First-principles data

crystal & space group & case & method & average sphere-integrated spin moment magnitude per Cu atom [μ_B] \\
\hline
LaGa0.125Cu0.875O3 & R-3c, No. 167 & random solid solution & r2SCAN & 0.74 \\